Computed values

RPBE gives MnAu3Sn4 (010) (Cmce) a ΔE_H (RPBE) of 0.23 eV, an energy of adsorption of CO (GGA-RPBE) of -0.86 eV and a relative adsorption energy Ead(H) − Ead(CO) at the RPBE level of 1.09 eV.